Simulation summary

formula & space group & theory & Mo-site bond length averaged over the 8 nearest neighbours [angstrom] \\
\hline
Mo$_3$Nb$_7$ & #12 & r²SCAN & 2.804 \\